NdOBr [No. 129] was studied in r2SCAN+rVV10, where its unit cell volume (Z = 2) equals 122.4 Å³.
Within r2SCAN, CoIn2 [I4/mcm] (remark: doubtful) is found to have a volume of the conventional unit cell of 230.3 Å³ and a number of formula units Z of 4.